DFT results

- RuO2 (P42/mnm): r²SCAN TD-DFT optical penetration depth δp at λ = 30.4 nm 12.7 nm, TD-DFT optical penetration depth δp at λ = 58.4 nm 6.4 nm, reflectance at a wavelength of 30.4 nm from time-dependent density functional theory 1.63 %, reflectance at a wavelength of 58.4 nm from time-dependent density functional theory 11.7 %
- Ti2GeSi3 (C2221): r²SCAN TD-DFT optical penetration depth δp at λ = 30.4 nm 22.8 nm, TD-DFT optical penetration depth δp at λ = 58.4 nm 60.6 nm, reflectance at a wavelength of 30.4 nm from time-dependent density functional theory 0.31 %, reflectance at a wavelength of 58.4 nm from time-dependent density functional theory 11.9 %
- magnesium chromite (#227): r²SCAN TD-DFT optical penetration depth δp at λ = 30.4 nm 15.6 nm, TD-DFT optical penetration depth δp at λ = 58.4 nm 7.4 nm, reflectance at a wavelength of 30.4 nm from time-dependent density functional theory 0.85 %, reflectance at a wavelength of 58.4 nm from time-dependent density functional theory 9.7 %